VAgGa (P4/nmm, No. 129)
functional: r²SCAN
principal EFG component Vzz at the Ga site: -1.62 ×10²¹ V/m²
EFG asymmetry parameter η at the Ga site: 0.00
modulus of the gallium nuclear quadrupole coupling e²Qq/h: 6.72 MHz
highest NQR transition frequency for Ga: 3.36 MHz

CaIn2Bi3 (C2/c)
functional: r2SCAN+rVV10
principal EFG component Vzz at the Ca site: -1.04 ×10²¹ V/m²
EFG asymmetry parameter η at the Ca site: 0.78
modulus of the calcium nuclear quadrupole coupling e²Qq/h: 1.02 MHz
highest NQR transition frequency for Ca: 0.205 MHz
principal EFG component Vzz at the In site: 2.89 ×10²¹ V/m²
EFG asymmetry parameter η at the In site: 0.64

SrAuO2 (Pmma, No. 51)
functional: r²SCAN
principal EFG component Vzz at the Sr site: -2.18 ×10²¹ V/m²
EFG asymmetry parameter η at the Sr site: 0.05
modulus of the strontium nuclear quadrupole coupling e²Qq/h: 16.1 MHz
highest NQR transition frequency for Sr: 2.67 MHz

In4VCl6 (P4/mnc, No. 128)
functional: r2SCAN+U+rVV10
principal EFG component Vzz at the In site: -3.46 ×10²¹ V/m²
EFG asymmetry parameter η at the In site: 0.97
modulus of the indium nuclear quadrupole coupling e²Qq/h: 64.6 MHz
highest NQR transition frequency for In: 9.89 MHz
principal EFG component Vzz at the V site: -0.96 ×10²¹ V/m²
EFG asymmetry parameter η at the V site: 0.00